Calculated properties

K3MoO4 (P21/c) was studied in r²SCAN+U, where its unit cell volume equals 591.0 Å³, its number of formula units Z equals 4 and its volume per atom equals 18.47 Å³.
Within r²SCAN+rVV10, Ag2PbF6 (P-1) is found to have a unit cell volume of 137.1 Å³ and a number of formula units Z of 1.
Ba4CoTa3O12 (Im-3m) was studied in r2SCAN, where its unit cell volume equals 549.2 Å³ and its number of atoms in the cell equals 40.
Cd2MgS2Te (Imm2) was studied in r2SCAN, where its unit cell volume equals 330.9 Å³ and its number of formula units Z equals 2.
Within r2SCAN, Li2MgHgF6 (R3) is found to have a unit cell volume (hexagonal axes) of 332.2 Å³ and a number of formula units Z of 3.
RbPtBi (P2_13) was studied in PBEsol, where its unit cell volume (Z = 4) equals 394.2 Å³.
MgHg (Pm-3m) was studied in r2SCAN, where its unit cell volume (2 atoms) equals 41.08 Å³.
CdP4 (P2_1/c) was studied in PBE+D3, where its unit cell volume (Z = 2) equals 200.5 Å³.
Within PBE, HoCr2BP (Cmcm) is found to have a unit cell volume (20 atoms) of 278.4 Å³.
Within PBE, EuBi2O4I (P4/mmm) is found to have a unit cell volume of 155.1 Å³ and a number of formula units Z of 1.
Within HSE06, LaAu2ScO4 (C2/m) is found to have a unit cell volume (Z = 2) of 264.6 Å³ and a volume per atom of 16.54 Å³.
Within PBEsol, L21 Cu2MnSn is found to have a unit cell volume (16 atoms) of 229.4 Å³.
YAuAl (Pnma) was studied in r2SCAN, where its unit cell volume (12 atoms) equals 248.6 Å³.
LuGa2AlO6 (Cm) was studied in MACE-MPA-0 (machine-learned potential), where its unit cell volume (20 atoms) equals 234.9 Å³.
Within MS-B86bl, Pd7Cd (Fm-3m) is found to have a unit cell volume of 487.3 Å³, a number of formula units Z of 4 and a volume per atom of 15.23 Å³.
Within r²SCAN+rVV10, RbPt2RhSe6 (P-31m) is found to have a unit cell volume of 285.6 Å³, a number of formula units Z of 1 and a volume per atom of 28.56 Å³.
HoCo3Cu2 (P6/mmm) was studied in PBEsol, where its unit cell volume equals 80.45 Å³ and its number of formula units Z equals 1.
Within r²SCAN+rVV10, Co3PtSe8 (C2/m) is found to have a unit cell volume (Z = 2) of 441.4 Å³.
Cs3Al2TaO7 (P63/mmc) was studied in r2SCAN, where its unit cell volume (26 atoms) equals 413.1 Å³ and its volume per atom equals 15.89 Å³.
Within PBE, Tb3Fe2Cu2Pb4 (C2/m) is found to have a unit cell volume of 488.0 Å³ and a number of atoms in the cell of 22.
Ir5Se8 (C2/m) was studied in r²SCAN+rVV10, where its unit cell volume (Z = 2) equals 509.6 Å³.
Within LDA, ScIn2GaN4 (R-3m) is found to have a unit cell volume (hexagonal axes) of 268.3 Å³, a number of formula units Z of 3 and a volume per atom of 11.18 Å³.
Within HSE06, Ca2Mg2(CN2)N2 (P6_3/mmc) is found to have a unit cell volume (Z = 2) of 243.7 Å³.
Au4In3 (I4/mmm) was studied in r2SCAN, where its unit cell volume equals 284.5 Å³ and its number of formula units Z equals 2.